Simulation summary

[SevenNet-0 (machine-learned potential)] Ca5P8 (C2/m): unit cell volume = 588.5 Å³, number of atoms in the cell = 26, volume per atom = 22.63 Å³
[PBEsol] tetragonal Cs2IrF5 (P4/mmm, No. 123): unit cell volume (8 atoms) = 172.6 Å³, volume per atom = 21.58 Å³
[rMS-RPBEl] cubic Ta2WMo (Fm-3m, No. 225): unit cell volume (16 atoms) = 265.5 Å³
[LDA] trigonal KTlI2 (P-3m1, No. 164): unit cell volume (Z = 1) = 158.0 Å³